Formula & Symmetry & Functional & Unit-cell volume [Å³] & Number of atoms in the cell \\
\hline
tetragonal CuSnO₂ & I4mm & DFT (r2SCAN) & 123.2 & 8 \\